DFT results

formula	space group	case	functional	result
SnSi2Ge3	I-4m2	-2% uniaxial deformation along [001]	HSE	calculated E_g^dir 0.710 eV
CuScSnS3	Cmc2_1	-	DD-r2SCANH with spin-orbit coupling	calculated E_g 1.8 eV